First-principles data

- ZrRuNb2N4 [No. 187]: DFT-r2SCAN softest optical mode frequency at q = 0 (negative if unstable) -293.2 1/cm
- LiBa2Bi2Sb [No. 107]: r²SCAN+rVV10 ΔE_f -0.91 eV/atom